Calculated properties

## orthorhombic FeAlF₅ in #71
r²SCAN+U results
magnetic moment per formula unit: 0.00 μB

## tetragonal Pd₃Zn₄ in #139
r2SCAN meta-GGA results
magnetic moment per formula unit: 0.00 μB

## hexagonal Ca(SeH)I in #186
r²SCAN+rVV10 results
magnetic moment per formula unit: 0.00 μB

## tetragonal Sc₆GaAl₂ in #136
r2SCAN meta-GGA results
magnetic moment per formula unit: 0.00 μB

## cubic PtCoZnGa in #216
vdW-DF2 results
remark: not the ground state
magnetic moment per formula unit: 0.66 μB

## monoclinic K₂SrMnBr₆ in #14
r²SCAN+U+rVV10 results
magnetic moment per formula unit: 0.00 μB

## γ′-Fe4N in Pm-3m
DFT (PBE) results
magnetic moment per formula unit: 10.00 μB

## orthorhombic Fe₂Pd in #65
LDA (VWN) results
remark: another spin order may be lower
magnetic moment per formula unit: 5.67 μB

## orthorhombic Ba₂CaB₂N₄ in #65
r²SCAN+rVV10 results
magnetic moment per formula unit: 0.00 μB

## tetragonal Hf₃FeRh₂ in #123
DFT (PBEsol) results
magnetic moment per formula unit: 0.70 μB

## PtNi5 in P-6m2
revTPSS results
remark: another spin order may be lower
magnetic moment per formula unit: 3.63 μB

## monoclinic Na₂BeCl₄ in #11
DFT (PBE) results
magnetic moment per formula unit: 0.00 μB

## tetragonal Sc₂MnO₄ in #130
r2SCAN meta-GGA results
remark: another spin order may be lower
magnetic moment per formula unit: 3.75 μB

## orthorhombic NaTl₃S₂ in #26
r²SCAN+rVV10 results
magnetic moment per formula unit: 0.00 μB

## trigonal Ti₂W in #164
r2SCAN meta-GGA results
magnetic moment per formula unit: 0.00 μB

## rhombohedral PdNiCu₂ in #166
v2-sregTM results
magnetic moment per formula unit: 0.17 μB